Computed values

With r2SCAN+rVV10, we obtain for NiAgZnBi2 in P1 a volume of the conventional unit cell of 1825 Å³ and a number of atoms in the cell of 80. With LDA, we obtain for W3TaSi5 in Cm a volume of the conventional unit cell of 254.8 Å³ and a number of formula units Z of 2. With PET-MAD-S 1.6 (machine-learned potential), we obtain for BaMoS3 in Pm-3m a volume of the conventional unit cell (5 atoms) of 108.5 Å³ and a volume per atom of 21.71 Å³. With r²SCAN, we obtain for V8Ta in I4/mmm a volume of the conventional unit cell of 249.9 Å³ and a number of formula units Z of 2. With PBE, we obtain for Mn2FeF6 in C2/m a volume of the conventional unit cell (Z = 2) of 232.4 Å³ and a volume per atom of 12.91 Å³. With MS2, we obtain for BaGeP in P-6m2 a volume of the conventional unit cell of 80.71 Å³ and a number of atoms in the cell of 3. With r²SCAN, we obtain for AuReN2 in P-6m2 a volume of the conventional unit cell of 46.92 Å³ and a number of formula units Z of 1. With r2SCAN+U, we obtain for CoAlO3 in R-3 a volume of the conventional unit cell (hexagonal axes) of 256.2 Å³, a number of formula units Z of 6 and a volume per atom of 8.540 Å³. Calculations on MgZrTe2 in P63/mmc with HSE06 yield a volume of the conventional unit cell (Z = 2) of 199.2 Å³. With LDA, we obtain for chalcopyrite Ga2PAs in I-42d a volume of the conventional unit cell of 338.5 Å³ and a number of formula units Z of 4. Calculations on Na3Mg2P5O16 in P2/c with r²SCAN yield a volume of the conventional unit cell (52 atoms) of 659.4 Å³ and a volume per atom of 12.68 Å³. Calculations on CuAl3 in Pm-3m with PBEsol yield a volume of the conventional unit cell of 59.33 Å³, a number of atoms in the cell of 4 and a volume per atom of 14.83 Å³.